Q: What does HSE06 give for scandium monoselenide (ScSe) (No. 194)?
A: The calculated energy gap is 0.0 eV.

Task: estimate the HSE06 result for BeZnS2 (No. 156) (-1% uniaxial strain parallel to [1-100]).
Answer: calculated energy gap 4.1 eV